DFT results

HSE03 run on Nb₃V₂Zn (Cmmm) (remark: doubtful: it relaxed to a cell whose proportions differ from the given one's by over 8%) finished: unit cell volume (12 atoms) = 190.6 Å³
MS-PBEl run on NiAgAl₂ (Imm2) finished: unit cell volume (8 atoms) = 114.8 Å³
r²SCAN+rVV10 run on CuTiSbS₄ (I4̄2d) finished: unit cell volume (Z = 16) = 2221 Å³
MACE-MPA-0 (machine-learned potential) run on Ge₂CSi₇ (P1) finished: unit cell volume (10 atoms) = 186.6 Å³, volume per atom = 18.66 Å³
PET-MAD-S 1.6 (machine-learned potential) run on SrLaSi3 (Cmcm) finished: unit cell volume (20 atoms) = 474.5 Å³
rev-vdW-DF2 run on SrBrCl (Cmmm) finished: unit cell volume = 433.8 Å³, number of atoms in the cell = 12
GGA-PBEsol run on BaCo₂Ga₂ (I4/mmm) finished: unit cell volume (Z = 2) = 190.9 Å³
PET-OMAD-S (machine-learned potential) run on Ti₈Si₂CN₃ (Cm) finished: unit cell volume = 334.6 Å³, number of atoms in the cell = 28, volume per atom = 11.95 Å³
PBE+D3(BJ) run on 1T-NbSe₂ (P3̄m1) finished: unit cell volume (Z = 1) = 62.12 Å³
optB88-vdW run on Pd2GaAl2 (P-3m1) finished: unit cell volume (5 atoms) = 82.59 Å³
SevenNet-0 (machine-learned potential) run on ZrTi₂N₃ (I4/mmm) finished: unit cell volume (12 atoms) = 127.9 Å³
r²SCAN run on PtGe₂S (P2₁/c) finished: unit cell volume (32 atoms) = 615.0 Å³
r²SCAN run on Ba3FeS5 (I4/mcm) finished: unit cell volume = 971.6 Å³, number of atoms in the cell = 36, volume per atom = 26.99 Å³
optB88-vdW run on PbHgS2 (R3m) finished: unit cell volume (hexagonal axes, Z = 3) = 380.5 Å³, volume per atom = 31.71 Å³
r²SCAN+rVV10 run on Hf2Ge (I4/mcm) finished: unit cell volume (12 atoms) = 228.1 Å³
r²SCAN run on Cu₂AsTe (P6̄m2) finished: unit cell volume (4 atoms) = 72.45 Å³